compound	space group	method	result	expt.
Al	-	r²SCAN	plasma energy ħω_p 12.4 eV; root mean square electron velocity on the Fermi surface 1.57 ×10⁶ m/s; spin-summed density of states at the Fermi energy 0.38 per eV per atom; electron-phonon interaction constant λ$_{el}$-ph 0.38; transport e-ph coupling strength (λ$_{tr}$) 0.31; median phonon energy weighted by α_tr²F(ω)/ω 28 meV	plasma energy 14.76 eV (Drude parameter), electron–phonon coupling constant 0.4
Ir$_{2}$SnSb (iridium tin antimonide)	P-6m2	r2SCAN+rVV10	shear elastic modulus 70 GPa; E 186 GPa	-